Simulation summary

CaPt4Si12 (Im-3)
functional: r²SCAN
electron occupation of the 5d subshell per platinum atom: 8.9
occupied Pt 5d band centre relative to E_F: -4.30 eV
electron occupation of the 3p subshell per silicon atom: 2.7
occupied Si 3p band centre relative to E_F: -3.47 eV

BaLa2MnN4 (Cmcm)
functional: r²SCAN
electron occupation of the 5p subshell per barium atom: 5.9
occupied Ba 5p band centre relative to E_F: -13.59 eV
electron occupation of the 5d subshell per lanthanum atom: 1.5
occupied La 5d band centre relative to E_F: -2.82 eV
electron occupation of the 4f subshell per lanthanum atom: 0.2
occupied La 4f band centre relative to E_F: -2.13 eV

Mg3IrAl3Si2 (P-62m)
functional: r²SCAN
electron occupation of the 5d subshell per iridium atom: 8.4
occupied Ir 5d band centre relative to E_F: -2.86 eV
electron occupation of the 3p subshell per aluminum atom: 2.4
occupied Al 3p band centre relative to E_F: -3.99 eV
electron occupation of the 3p subshell per silicon atom: 3.7
occupied Si 3p band centre relative to E_F: -2.81 eV

Sc5Sb4S (I4/mmm)
functional: r²SCAN
electron occupation of the 3p subshell per sulfur atom: 4.9
occupied S 3p band centre relative to E_F: -4.97 eV

Sr5Au4Sn (P4/mmm)
functional: r²SCAN
electron occupation of the 5d subshell per gold atom: 9.9
occupied Au 5d band centre relative to E_F: -4.61 eV
electron occupation of the 5s subshell per tin atom: 1.8
occupied Sn 5s band centre relative to E_F: -6.89 eV
electron occupation of the 5p subshell per tin atom: 3.5
occupied Sn 5p band centre relative to E_F: -1.53 eV

C2H6N2O (P212121)
functional: r²SCAN+rVV10
electron occupation of the 2p subshell per nitrogen atom: 3.9
DOS-weighted average of E − E_VBM over occupied N 2p states: -4.64 eV

Rh2ZrSb (P63/mmc)
functional: r²SCAN
electron occupation of the 4d subshell per rhodium atom: 8.4
occupied Rh 4d band centre relative to E_F: -2.68 eV
electron occupation of the 4d subshell per zirconium atom: 2.9
occupied Zr 4d band centre relative to E_F: -2.26 eV
electron occupation of the 5s subshell per antimony atom: 1.5
occupied Sb 5s band centre relative to E_F: -10.61 eV